## HfTiGe4 (Amm2)
DFT-r2SCAN results
unit cell volume: 203.5 Å³
number of formula units Z: 2

## rhombohedral Al3Sr2BaSi3H3 (R3)
DFT (LDA) results
cell volume V (hexagonal axes, 36 atoms): 668.3 Å³

## hexagonal PdAu3 (P6_3/mmc)
vdW-DF3-opt1 results
unit cell volume: 133.1 Å³
number of atoms in the cell: 8

## orthorhombic ZnCoLa4O8 (Cmmm)
PBE+U results
volume of the conventional unit cell: 391.7 Å³
number of atoms in the cell: 28
volume per atom: 13.99 Å³

## orthorhombic In4IrPdLa2 (Amm2)
DFT-HSE06 results
cell volume: 376.0 Å³
number of atoms in the cell: 16

## CdBe4Te5 (I-4)
r2SCAN+rVV10 results
conventional cell volume: 488.8 Å³
number of atoms in the cell: 20
volume per atom: 24.44 Å³

## orthorhombic Al3MoTi2 (Cmmm)
DFT-r2SCAN results
volume of the conventional unit cell (Z = 2): 187.2 Å³

## Cs4CrS4 (P42/nmc)
r2SCAN+rVV10 results
volume of the conventional unit cell: 638.8 Å³
number of atoms in the cell: 18

## orthorhombic Co2K3Cl2F5 (Imm2)
r2SCAN+U results
cell volume V: 404.2 Å³
number of atoms in the cell: 24
volume per atom: 16.84 Å³

## Ba4Au3 (C2/m)
DFT-PBEsol results
unit cell volume (14 atoms): 556.7 Å³

## hexagonal In2CdGeO6 (P-6m2)
MACE-MPA-0 (machine-learned potential) results
volume of the conventional unit cell (Z = 1): 138.2 Å³

## cubic CeBaNaSbO6 (F-43m)
DFT-PBEsol results
unit cell volume: 590.6 Å³
number of formula units Z: 4

## BaSrMgAsP (Cmc21)
r2SCAN+rVV10 results
volume of the unit cell (20 atoms): 584.4 Å³
volume per atom: 29.22 Å³

## cubic Zn4CaSe5 (P2_13)
r2SCAN+rVV10 results
unit-cell volume: 916.0 Å³
number of formula units Z: 4

## tetragonal AlTiN2 (P4/nmm)
DFT-r2SCAN results
volume of the conventional unit cell (8 atoms): 71.51 Å³
volume per atom: 8.938 Å³

## tetragonal La2PAs (P4/mmm)
MACE-MPA-0 (machine-learned potential) results
unit cell volume: 115.1 Å³
number of formula units Z: 1
volume per atom: 28.78 Å³

## monoclinic Sb2S3 (P2_1/m)
r2SCAN+rVV10 results
unit cell volume (10 atoms): 258.8 Å³
volume per atom: 25.88 Å³

## rhombohedral LaGdN2 (R-3m)
SevenNet-l3i5 (machine-learned potential) results
cell volume V (hexagonal axes, Z = 3): 204.5 Å³

## monoclinic Co15B16Sb (Cm)
DFT-r2SCAN results
unit cell volume (64 atoms): 509.4 Å³

## tetragonal Zn4AgLa2Ge3 (P-4m2)
DFT-r2SCAN results
conventional cell volume (Z = 1): 197.6 Å³

## tetragonal Ru5Hf4Y (P4/mmm)
DFT-r2SCAN results
unit cell volume: 173.8 Å³
number of formula units Z: 1
volume per atom: 17.38 Å³

## tetragonal Cu4Au5 (I4/mmm)
EAM (force field) results
remark: doubtful: it relaxed to a cell whose proportions differ from the given one's by over 8%
unit cell volume (18 atoms): 266.8 Å³

## orthorhombic IrWO4 (Cmmm)
DFT-PBEsol results
conventional cell volume (Z = 2): 131.4 Å³

## orthorhombic Ni2TaHf3 (Fmm2)
r2SCAN+rVV10 results
conventional cell volume: 403.8 Å³
number of atoms in the cell: 24

## trigonal Sn3SSeTe (P3m1)
DFT-PBEsol results
unit cell volume: 160.6 Å³
number of atoms in the cell: 6

## MoSi2-type AlAu2 (I4/mmm)
DFT-PBEsol results
volume of the conventional unit cell (6 atoms): 96.73 Å³

## tetragonal MnScH8 (P-42m)
DFT-r2SCAN results
volume of the conventional unit cell: 64.70 Å³
number of formula units Z: 1

## trigonal Sn2InNi2 (P3m1)
PET-OMat-S (machine-learned potential) results
cell volume V (5 atoms): 93.43 Å³

## rhombohedral Ga2In5As7 (R3m)
PBE0 results
conventional cell volume (hexagonal axes, 42 atoms): 1126 Å³
volume per atom: 26.80 Å³

## trigonal MgSiN2 (P3m1)
vdW-DF-C09 results
unit cell volume: 44.23 Å³
number of atoms in the cell: 4

## orthorhombic AlInAs2 (Pca2_1)
DFT-r2SCAN results
cell volume: 814.4 Å³
number of formula units Z: 8

## orthorhombic TaInO4 (Cmcm)
DFT-PBE results
unit cell volume (24 atoms): 371.4 Å³